DFT results

r2SCAN gives LuZr2N3 [Immm] a lowest plasma frequency of any direction of 5.93 eV, a highest plasma frequency of any direction of 7.15 eV, a plasma frequency along a of 7.11 eV, a plasma frequency along b of 7.15 eV, a plasma frequency along c of 5.93 eV and a root-mean-square Fermi velocity of 9.24 10⁵ m/s.